- Lu3ScB8 (space group P6/mmm): HSE06 average DOS within approximately ±0.4 eV of the Fermi level 0.221 states/eV per atom
- CaYGa₃ (space group Cmcm): r2SCAN bulk resistivity times mean free path along the axis where the product is largest 59.3 ×10⁻¹⁶ Ω m²
- LaAuO₂ (space group R-3m), P = 8 GPa: HSE06 theoretical E_g 3.7 eV
- La₄Pd₂Sn₅ (space group C2/m): r2SCAN C46 5.2 GPa
- Mg6Cu16Si7-type Hf₆Ni₁₆Ge₇: r2SCAN volume-normalized absorption cross section of a small nanosphere in water (400–700 nm) 16 μm²/μm³, volume-normalized absorption cross section of a small nanosphere in water (700–1350 nm) 5.9 μm²/μm³
- I41/amd Mo2N(001) on P-6m2 ZrTe(10-10): r²SCAN+rVV10 work of separation per unit area 1.27 J/m^2, d_min (film–substrate) 2.77 Å, contact potential difference Φ(Mo₂N) − Φ(ZrTe) -0.955 eV
- PtInTe₄ (space group C2/m): r²SCAN+rVV10 DOS at E_F with SOC 0.36 per eV per atom
- Sr2Zr3O8 (space group C2/m): MACE-MPA-0 (machine-learned potential) G_VRH 36.98 GPa, aggregate Young's modulus Y (VRH) 98.55 GPa, Poisson's ratio (Voigt–Reuss–Hill average) 0.333, longitudinal sound velocity v_l (polycrystalline) 5.646 km s⁻¹, polycrystalline shear wave velocity 2.828 km s⁻¹, θ_D from the mean sound velocity 375.3 K
- Ta₃GeC (space group Cmcm): r2SCAN bulk resistivity times mean free path along the axis where the product is largest 23.6 ×10⁻¹⁶ Ω m²
- ordered Hg₀.₅Zn₀.₅Sb (space group P2₁/c): r2SCAN average volume per atom 27 Å³ per atom
- CsCaSbBr6 (space group P312): LDA heat of formation -1.6 eV per atom
- Sr2BiAuO6 (space group C2/m): r2SCAN average volume per atom 15 Å³ per atom
- AgAsSe₃ (space group Cmce): r²SCAN+rVV10 magnetization M 0.0 μ_B/atom
- Ti₃NbRu₄ (space group Pmmm): r2SCAN K_0 236 GPa
- Sc2CdN (space group Cmcm): r2SCAN magnetization M 0.0 μ_B/atom
- Ti₃Au (space group P4/mmm): HSE06 lowest zone-centre optic mode frequency (negative when imaginary) 103.6 cm⁻¹
- ordered In₀.₈Ga₀.₂As (space group I-4): r2SCAN heat of formation -0.4 eV per atom
- TmPdAl (space group Pnma): r2SCAN bandwidth of hyperbolic dispersion 0.00 eV, average imaginary part of the interband relative permittivity (800–2500 nm) 36
- Cs2KI3 (space group P-3m1): r²SCAN+rVV10 bandgap pressure coefficient α_P 190 meV/GPa, theoretical band gap volume deformation potential -2.26 eV, theoretical a_V (lowest direct gap) -2.26 eV, inverse volume compressibility 11.9 GPa
- rock-salt CdS (space group Fm-3m), +1.2% biaxial strain in the (111) plane: r2SCAN theoretical lowest direct bandgap 2.109 eV; vs experiment: unstrained CdS (wurtzite, P63mc): band gap 2.42 eV (at Γ)
- YCu3Al4O12 (space group Im-3): B3LYP theoretical minimum direct band gap 3.20 eV, theoretical density 5.26 g/cc, decomposition energy ΔE_d (compound minus competing phases) 85 meV per atom
- Li₆SbO₅I (space group F-43m): SevenNet-l3i5 (machine-learned potential) longitudinal sound velocity v_l (polycrystalline) 4.977 km s⁻¹, polycrystalline shear wave velocity 2.788 km s⁻¹, θ_D from the mean sound velocity 388.5 K
- ML WSSe (S side down) on a NbN(100) electrode: r²SCAN+rVV10 W_ad (unrelaxed) 1.15 J/m^2, interlayer distance 2.74 Å, work function Φ of the contact 3.20 eV, vacuum level with the sheet relative to that without it 0.639 eV
- C₆H₄Br₂O₂Se (space group Pc), P = 1 GPa: DD-r²SCANH theoretical lowest direct bandgap 5.246 eV
- Ba₂Ge₅Si₃O₁₈ (space group P-6): r2SCAN α_e 2.75, electron polaron binding energy 152 meV, electron polaron effective mass 0.86 m0, ⟨ħω_LO⟩ 53 meV
- Sr₂NiPt₂ (space group Immm): r2SCAN intraband plasma frequency 3.26 eV, root mean square (RMS) electron velocity on the Fermi surface 4.45 ×10⁵ m/s, resistivity–mean free path product (ρλ) 22.4 ×10⁻¹⁶ Ω m², min. plasma freq. 2.43 eV, Drude plasma energy (maximum over directions) 3.76 eV, resistivity–mean free path product along the best axis 16.4 ×10⁻¹⁶ Ω m²
- GdRu₂P₂ (space group I4/mmm): r2SCAN PDOS(E_F) of gadolinium 5d orbitals per eV per atom of Gd 0.34, PDOS(E_F) of gadolinium 4f orbitals per eV per atom of Gd 0.047, PDOS(E_F) of ruthenium 4d orbitals per eV per atom of Ru 0.35, PDOS(E_F) of phosphorus 3p orbitals per eV per atom of P 0.11
- ordered Mg₂Ga₀.₅Al₀.₅ (space group Amm2): r2SCAN volume-normalized absorption cross section of a small nanosphere in water (400–700 nm) 5.3 μm²/μm³, volume-normalized absorption cross section of a small nanosphere in water (700–1350 nm) 1.9 μm²/μm³
- Fe₃Pt₂Ni₃ (space group Pmmm), V_Ni⁰ (next to 4 Fe, 4 Ni and 4 Pt), 32-atom supercell: r2SCAN (remark: doubtful) total magnetic moment per cell 48.06 μ_B
- Zn2Sn (space group Imm2): r2SCAN ε″ (interband, 0.5 eV) 100, ε″ (interband, 0.75 eV) 93, ε″ (interband, 1 eV) 65, ε″ (interband, 1.25 eV) 67, ε″ (interband, 1.5 eV) 47, ε″ (interband, 2 eV) 29
- SrLaGaGe (space group Amm2): r2SCAN PDOS(E_F) of germanium 4p orbitals per eV per atom of Ge 0.059
- La₂Pd₃PtSn₂ (space group P3m1): r2SCAN PDOS(E_F) of lanthanum 5d orbitals per eV per atom of La 0.60, PDOS(E_F) of lanthanum 4f orbitals per eV per atom of La 0.083, PDOS(E_F) of palladium 4d orbitals per eV per atom of Pd 0.27, PDOS(E_F) of platinum 5d orbitals per eV per atom of Pt 0.24, PDOS(E_F) of tin 5s orbitals per eV per atom of Sn 0.031, PDOS(E_F) of tin 5p orbitals per eV per atom of Sn 0.84